* Ag2BeSnSe4 (space group I-4), n-type carriers: HSE06 + SOC Seebeck coefficient at 600 K and a carrier concentration of 1e+18 cm⁻³ -347 uV/K, Seebeck coefficient at 600 K and a carrier concentration of 1e+19 cm⁻³ -166 uV/K, Seebeck coefficient at 600 K and a carrier concentration of 1e+20 cm⁻³ -68 uV/K
* SrV4O10 (space group Cm): r²SCAN+U energy above the ground-state hull 19 meV/atom, mass density 3.90 g/cm3